DFT results

At the r2SCAN+rVV10 level, CaHgSi (F-43m) shows a net magnetic moment μ of 0.00 μ_B/atom.
According to r2SCAN+U+rVV10, NiI3 (C2/m) has a net magnetic moment μ of 0.44 μ_B/atom.
At the r2SCAN+rVV10 level, zinc monoxide (ZnO) (F-43m) shows a net magnetic moment μ of 0.00 μ_B/atom. Experimentally, ZnO (P63mc) has a saturation moment per atom of 0.0045 μB (298 K, defect-induced, 480 nm sputtered oxygen-tuned film; thicker films diamagnetic, SQUID magnetometry).
According to r2SCAN+rVV10, RbBa4Sb3O (I4/mcm) has a net magnetic moment μ of 0.00 μ_B/atom.